First-principles data

According to DFT-r2SCAN, hafnium dodecaboride (HfB<sub>12</sub>) (space group Fm-3m, cubic) has a phonon cut-off frequency ν<sub>max</sub> of 1112 cm⁻¹, a mean phonon frequency of 636 cm⁻¹, a Debye temperature from the mean phonon frequency of 1221 K, a widest phononic band gap of 69 cm⁻¹, a ZPE of 118.4 meV per atom and an isochoric specific heat capacity (298 K) of 0.532 J/(g K).

At the DFT-r2SCAN level, Pd<sub>5</sub>InP (space group P4/mmm, tetragonal) shows a B<sub>0</sub> of 171 GPa.

At the r²SCAN+rVV10 level, C<sub>10</sub>H<sub>10</sub>MnN<sub>8</sub>O<sub>6</sub> (space group P-1, triclinic) shows an isochoric specific heat capacity (298 K) of 0.924 J/(g K).

At the DFT-r2SCAN level, Mg7In5 (space group C2/m) (remark: metallic, and in good metals electrons carry most of the heat) shows a bulk-to-shear modulus ratio of 3.79, a longitudinal speed of sound of 3.67 km s⁻¹, a transverse wave speed c<sub>T</sub> of 1.62 km s⁻¹, a Debye sound velocity v<sub>D</sub> of 1.83 km s⁻¹, a Debye temperature T<sub>D</sub> of 191 K and a lower limit of lattice thermal conductivity of 0.47 W/m-K.